DFT results

[r²SCAN + spin-orbit coupling] Mn3Ag2S6 (space group C2/m, monoclinic): Ag orbital magnetic moment (spin quantization axis along b) = 0.016 Bohr magnetons
[r²SCAN + spin-orbit coupling] AgCoTi2 (space group P4/mmm, tetragonal): orbital moment per Co atom (M ∥ c) = 0.038 Bohr magnetons, orbital moment per Ag atom (M ∥ c) = 0.001 Bohr magnetons, orbital moment μL of Co for spins parallel to the a axis = 0.035 Bohr magnetons
[r²SCAN + spin-orbit coupling] Ir3CoCr4 (space group I4/mmm, tetragonal): orbital moment μL of Co for spins parallel to the a axis = 0.064 Bohr magnetons, Cr orbital magnetic moment (spin quantization axis along b) = 0.028 Bohr magnetons
[r²SCAN + spin-orbit coupling] RhCrBr6 (space group C2, monoclinic): Cr orbital magnetic moment (spin quantization axis along b) = 0.012 Bohr magnetons, Rh orbital magnetic moment (spin quantization axis along b) = -0.002 Bohr magnetons
[r²SCAN + spin-orbit coupling] Al3Fe2Ti3 (space group P-62m, hexagonal): orbital moment per Fe atom (M ∥ c) = 0.046 Bohr magnetons, orbital moment μL of Ti for spins parallel to the a axis = -0.010 Bohr magnetons, orbital moment μL of Fe for spins parallel to the a axis = 0.048 Bohr magnetons
[r²SCAN + spin-orbit coupling] IrCo4Nb (space group F-43m, cubic): orbital moment μL of Nb for spins parallel to the a axis = 0.004 Bohr magnetons, orbital moment μL of Co for spins parallel to the a axis = 0.055 Bohr magnetons, orbital moment μL of Ir for spins parallel to the a axis = 0.085 Bohr magnetons
[r²SCAN + spin-orbit coupling] Mo2CoRh (space group Pmmm): orbital moment μL of Co for spins parallel to the a axis = 0.053 Bohr magnetons
[r²SCAN + spin-orbit coupling] PdRh3V2 (space group Cmmm, orthorhombic): orbital moment per V atom (M ∥ c) = -0.002 Bohr magnetons, orbital moment per Pd atom (M ∥ c) = 0.010 Bohr magnetons, orbital moment μL of V for spins parallel to the a axis = -0.005 Bohr magnetons, orbital moment μL of Pd for spins parallel to the a axis = 0.007 Bohr magnetons
[r²SCAN + spin-orbit coupling] MoCoP (space group P-62m): orbital moment per Co atom (M ∥ c) = 0.007 Bohr magnetons
[r²SCAN + spin-orbit coupling] NiCu3Se4 (space group P-43m, cubic): orbital moment per Cu atom (M ∥ c) = 0.011 Bohr magnetons, orbital moment per Ni atom (M ∥ c) = 0.075 Bohr magnetons, orbital moment per Se atom (M ∥ c) = -0.005 Bohr magnetons, orbital moment μL of Cu for spins parallel to the a axis = 0.008 Bohr magnetons, orbital moment μL of Ni for spins parallel to the a axis = 0.080 Bohr magnetons
[r²SCAN + spin-orbit coupling] CuPt4Ni (space group P4/mmm, tetragonal): orbital moment per Cu atom (M ∥ c) = -0.004 Bohr magnetons, orbital moment μL of Cu for spins parallel to the a axis = -0.003 Bohr magnetons